First-principles data

## BaCd₂Sb₂ (P3̄m1)
DFT (PBE) results
cell volume V: 167.6 Å³
number of formula units Z: 1
volume per atom: 33.52 Å³

## Co₂Nb₃NiSi₃ (P3m1)
DFT (r2SCAN) results
unit cell volume: 135.7 Å³
number of formula units Z: 1

## Mn2VGa (Fm-3m)
DFT (r2SCAN) results
unit cell volume (Z = 4): 221.6 Å³
volume per atom: 13.85 Å³

## CrP₂V (Imm2)
DFT (PBE) results
unit cell volume: 102.9 Å³
number of atoms in the cell: 8
volume per atom: 12.86 Å³